DFT results

| Crystal | Space group | Theory | Result |
|---|---|---|---|
| BiF8Li5 | C2/m | DFT (r2SCAN) | density ρ 4.167 g cm⁻³; average nearest-neighbour interatomic distance 1.969 angstrom; a 10.31 angstrom; unit cell dimension b 5.949 angstrom; unit-cell parameter c 6.185 angstrom; β angle of the conventional unit cell 123.7 deg |
| Cu2Fe3Pt3 | Immm | DFT (r2SCAN) | density ρ 13.7 g cm⁻³ |
| Cu2LaSn2Y | P3m1 | DFT (r2SCAN) | density ρ 7.07 g cm⁻³; atomization energy per atom 4.40 eV atom⁻¹; N(EF) 0.158 per eV per atom |
| HoGa2 (holmium digallide) | P6/mmm | DFT (r2SCAN) | density ρ 8.28 g cm⁻³; signed distance to the hull of all other phases (positive above) -68 meV atom⁻¹; N(EF) 0.35 per eV per atom |